Calculated properties

compound, symmetry, case, theory, remark, result
LiBrF2, P63/mmc, -, PBEsol, -, formation energy -1.72 eV/atom
trigonal Sr-Zr-Pt-Zn compound SrZrPt₂Zn₂, "P3̄m1, trigonal", -, r²SCAN, -, density of electronic states at εF 0.64 per eV per atom
Sr3In2Al2, Immm, -, r²SCAN, -, reflectivity for light of wavelength 450 nm 45 %; reflectivity for light of wavelength 550 nm 46 %; reflectivity for light of wavelength 633 nm 51 %; reflectivity for light of wavelength 650 nm 53 %
rhombohedral Pt-Cu-Al compound Pt₂CuAl₄, "R3̄m, rhombohedral", -, r²SCAN, -, density 8.821 g cm⁻³; mean nearest-neighbour distance 2.541 Å; unit-cell edge length a 4.222 Å; unit cell dimension c 20.55 Å; mean Pt-site bond distance (CN = 11) 2.686 Å
orthorhombic Sc₃GaO (scandium gallium oxide), "Cmcm, orthorhombic", -, r²SCAN, -, avg. Bader charge (Sc) 1.25 e; avg. Bader charge (Ga) -2.19 e; avg. Bader charge (O) -1.56 e
tetragonal Sc-Rh-Pt compound ScRhPt₂, "P4/mmm, tetragonal", -, HSE06, -, formation energy -1.09 eV/atom
rhombohedral Mg-Ag-Zn compound Mg₃AgZn₈, "R3m, rhombohedral", -, r²SCAN, -, reflectivity for light of wavelength 450 nm 79 %; reflectivity for light of wavelength 550 nm 78 %; reflectivity for light of wavelength 633 nm 75 %; reflectivity for light of wavelength 650 nm 74 %
MgCdZn2S4, I-42m, -, r²SCAN, -, formation energy -1.11 eV/atom
orthorhombic Ag₃Si (silver silicide), "Pmm2, orthorhombic", -, PBEsol, -, density 9.035 g cm⁻³; mean nearest-neighbour distance 2.770 Å; unit-cell edge length a 2.866 Å; unit-cell parameter b 4.515 Å; unit cell dimension c 4.996 Å; mean Ag-site bond distance (CN = 12) 2.841 Å
HfZrAl6, I4mm, -, r²SCAN, -, compression modulus 112 GPa
InTe, R-3m, Br on Te's site, HSE06, further charges may be stable, charge-state transition level (+1/-1) referenced to the VBM 0.87 eV; charge-state transition level (+1/-1) under the CBM 0.09 eV
Li5TaO5, C2/m, "Mg on Li's site, site 4i at 0.29 0 0.15, in the growth that favours it most", r²SCAN with HSE06 band edges, further charges may be stable, E_form (EF at midgap) -0.94 eV